Calculated properties

Task: estimate the r2SCAN meta-GGA result for Ca7Ge9O24 (P1).
Answer: unit cell volume 976.0 Å³ and number of formula units Z 2

Task: estimate the DFT (PBEsol) result for MgPb2ZnS4 (I-4) (remark: doubtful: the cell's symmetry or starting geometry may have kept it from a lower structure).
Answer: unit cell volume 424.6 Å³ and number of formula units Z 2

Task: estimate the DFT (PBEsol) result for CrMn2Pd (Fm-3m) (remark: doubtful).
Answer: unit cell volume (Z = 4) 210.2 Å³

Q: What does r2SCAN+U give for FePt2SbO8 (Imm2)?
A: The unit cell volume is 263.8 Å³ and the number of atoms in the cell is 24.

Task: estimate the r2SCAN meta-GGA result for V2MoSi (Ama2).
Answer: unit cell volume (16 atoms) 214.3 Å³ and volume per atom 13.39 Å³

Q: What does DFT (PBEsol) give for Zn3CuO (Pm-3m)?
A: The unit cell volume (Z = 1) is 67.08 Å³.

Q: What does PET-OMat-S (machine-learned potential) give for Cs2Ni3Te4 (Fmmm)?
A: The unit cell volume is 1174 Å³, the number of formula units Z is 4 and the volume per atom is 32.62 Å³.

Task: estimate the PBE+D3(BJ) result for ZrGeTe4 (Cmc21).
Answer: unit cell volume 674.6 Å³ and number of formula units Z 4

Task: estimate the r2SCAN+rVV10 result for LaCd3As3 (Ama2).
Answer: unit cell volume 725.5 Å³ and number of formula units Z 4

Q: What does optB86b-vdW give for NbPdGe (P63mc)?
A: The unit cell volume is 96.60 Å³, the number of atoms in the cell is 6 and the volume per atom is 16.10 Å³.

Q: What does r2SCAN+rVV10 give for InAlS3 (P61)?
A: The unit cell volume (30 atoms) is 696.6 Å³ and the volume per atom is 23.22 Å³.

Q: What does PET-OMAD-S (machine-learned potential) give for InGaSb2 (P3m1)?
A: The unit cell volume is 126.2 Å³ and the number of formula units Z is 1.

Q: What does DFT (PBEsol) give for Ta2W3Mo (Cmm2)?
A: The unit cell volume is 194.7 Å³ and the number of atoms in the cell is 12.

Task: estimate the r2SCAN meta-GGA result for Y4AgZn (P4/mmm).
Answer: unit cell volume (6 atoms) 162.1 Å³

Q: What does DFT (PBEsol) give for Ga5P4Sb (I-4)?
A: The unit cell volume is 430.2 Å³ and the number of formula units Z is 2.

Task: estimate the r2SCAN+rVV10 result for Sc3S (Cmcm).
Answer: unit cell volume (16 atoms) 316.6 Å³

Q: What does r2SCAN+rVV10 give for CuCd2InS4 (I-4)?
A: The unit cell volume (Z = 2) is 366.4 Å³.

Q: What does DFT (PBE) give for RbSmO2 (R-3m)?
A: The unit cell volume (hexagonal axes, Z = 3) is 223.3 Å³.

Task: estimate the DFT (PBE) result for RbEuGdS3 (P3m1).
Answer: unit cell volume (Z = 1) 166.0 Å³

Task: estimate the r2SCANh+SOC result for Sc4TlIn3Se8 (R-3m).
Answer: unit cell volume (hexagonal axes) 1232 Å³ and number of formula units Z 3

Q: What does r2SCAN meta-GGA give for lead metaborate (PbB2O4) (P21/c)?
A: The unit cell volume is 296.8 Å³, the number of atoms in the cell is 28 and the volume per atom is 10.60 Å³.

Task: estimate the BLYP result for GeOHCl (Pmm2).
Answer: unit cell volume 68.58 Å³, number of atoms in the cell 4 and volume per atom 17.15 Å³

Task: estimate the PET-OMat-S (machine-learned potential) result for Y5Cu4Al (P4/mmm).
Answer: unit cell volume (10 atoms) 214.5 Å³

Task: estimate the DFT (PBEsol) result for AgAlGeSeS3 (P1).
Answer: unit cell volume 154.6 Å³ and number of atoms in the cell 7

Q: What does SevenNet-0 (machine-learned potential) give for hafnium monosulfide (HfS) (P63/mmc)?
A: The unit cell volume (4 atoms) is 68.19 Å³ and the volume per atom is 17.05 Å³.

Task: estimate the PBE+D3(BJ) result for ReSSe (P-6m2).
Answer: unit cell volume (6 atoms) 107.7 Å³

Q: What does rVV10 give for PdNb2S4Se2 (C2/m)?
A: The unit cell volume is 376.0 Å³ and the number of formula units Z is 2.

Task: estimate the DFT (PBE) result for Rb2Ni3Se4 (P63/mmc).
Answer: unit cell volume (Z = 2) 485.5 Å³

Q: What does r2SCAN+D4 give for rhombohedral antimony (R-3m)?
A: The unit cell volume (hexagonal axes) is 184.9 Å³ and the number of atoms in the cell is 6.

Task: estimate the r2SCAN meta-GGA result for Zr2TaIn (P4/mmm).
Answer: unit cell volume 85.28 Å³ and number of formula units Z 1

Task: estimate the r2SCAN meta-GGA result for Sc3RhNi2Sn3 (P-62m).
Answer: unit cell volume (Z = 1) 162.5 Å³

Task: estimate the BEEF-vdW result for Nb3Rh (Fm-3m).
Answer: unit cell volume (Z = 4) 272.0 Å³